Simulation summary

formula & space group & case & method & average isomer shift relative to InSb [mm/s] \\
\hline
Y$_{4}$Sb$_{3}$S & Cmmm & 121Sb nuclear gamma resonance (NGR) spectrum & r2SCAN+rVV10 & 1.59 \\
AlSb$_{2}$O$_{6}$ & P321 & 121Sb nuclear gamma resonance (NGR) spectrum & DFT-r2SCAN & 2.14 \\